Computed values

Na2CaHfS4 in P2/m by r2SCAN meta-GGA => atomisation energy per atom including spin-orbit effects 4.62 eV per atom
Zn3WN4 in I-42m by r2SCAN meta-GGA => atomisation energy per atom including spin-orbit effects 4.30 eV per atom